According to DFT (r2SCAN), Ag2 Al9 Cu4 (No. 12) has a shortest distance from Cu to its first shell of neighbours of 2.578 Å and a longest distance from Cu to its first shell of neighbours of 2.960 Å.
According to DFT (PBEsol), As1 Cu1 Se4 (No. 12) has a shortest distance from Cu to its first shell of neighbours of 2.499 Å and a longest distance from Cu to its first shell of neighbours of 2.532 Å.